First-principles data

With DFT-r2SCAN, we obtain for SrLaPdPt intermetallic (space group Amm2) an elastic stiffness C44 of 19.6 GPa, an elastic stiffness C55 of 31.8 GPa and an elastic stiffness C66 of 28.3 GPa.
Calculations on Sr4Ca3Pt2 (space group C2/m) with DFT-r2SCAN yield an elastic stiffness C46 of -0.6 GPa.
With DFT-r2SCAN, we obtain for La2Pt7Ga12 intermetallic (space group P-6) an elastic stiffness C11 of 177 GPa, an elastic stiffness C12 of 91.0 GPa, an elastic stiffness C13 of 96.1 GPa, an elastic stiffness C33 of 210 GPa and an elastic stiffness C44 of 35.9 GPa.
With r2SCAN+U, we obtain for TlMnF4 (space group C2/c) an elastic stiffness C11 of 66.9 GPa, an elastic stiffness C12 of 21.9 GPa, an elastic stiffness C13 of 37.1 GPa, an elastic stiffness C22 of 55.5 GPa, an elastic stiffness C23 of 31.1 GPa and an elastic stiffness C33 of 41.2 GPa.
Calculations on calcium iridium gallium germanide (Ca3IrGa3Ge2) (space group P-62m) with DFT-r2SCAN yield an elastic stiffness C11 of 110 GPa, an elastic stiffness C12 of 45.1 GPa, an elastic stiffness C13 of 52.7 GPa, an elastic stiffness C33 of 151 GPa and an elastic stiffness C44 of 61.9 GPa.
Calculations on ZrCoNiSi2 (space group I-4m2) with DFT-r2SCAN yield an elastic stiffness C11 of 295 GPa, an elastic stiffness C12 of 98.3 GPa, an elastic stiffness C13 of 132 GPa, an elastic stiffness C33 of 316 GPa, an elastic stiffness C44 of 116 GPa and an elastic stiffness C66 of 116 GPa.
With DFT-r2SCAN, we obtain for η-carbide Mo6Co6C an elastic stiffness C11 of 426 GPa, an elastic stiffness C12 of 181 GPa and an elastic stiffness C44 of 85.0 GPa.
Calculations on Ag4Al5 intermetallic (space group P-1) with DFT-r2SCAN yield an elastic stiffness C44 of 36.1 GPa, an elastic stiffness C55 of 39.8 GPa, an elastic stiffness C66 of 29.9 GPa, an elastic stiffness C14 of 1.7 GPa, an elastic stiffness C15 of 6.4 GPa and an elastic stiffness C16 of 5.6 GPa.